Simulation summary

When Ir₂MgSn₂ (P3̄m1, no. 164) is calculated with optB86b-vdW, the V/N is 19 Å^3/atom.